Simulation summary

orthorhombic PrNiGe₂(001) slab (Cmcm, orthorhombic), top layer PrNiGe₂, then PrNiGe₂ | r²SCAN | tensile surface stress τ averaged over in-plane directions: 2.3 N/m
hexagonal Cu₂ZrSn (P6₃/mmc, hexagonal) | r²SCAN | atomic volume: 17 A^3/atom
monoclinic Sr₃S₂Cl₂ (C2/m, monoclinic) | r2SCAN+rVV10 | computed E_g: 3.6 eV
hexagonal Pt₂Si₃ (P6₃/mmc, hexagonal), ISPIN = 1 | r²SCAN | heat of formation: -0.5 eV per atom